Computed values

- zinc-blende CdTe [F-43m], Ga on Cd's site: DFT-HSE06 net spin moment at charge +1 0 μB
- C14H9I [Pnma], under 1.5 GPa pressure: HSE06+D3(BJ) (remark: doubtful) electron band mass 1.32 m_e
- Re3Bi–amorphous ZrO2 interface: r2SCAN with HSE06 band edges (remark: a learned potential made the glass; doubtful) Schottky barrier to the valence band 3.483 eV
- IrAg2Co3 [P2/m]: DFT-PBEsol mean atomic volume 13.3 Å³/atom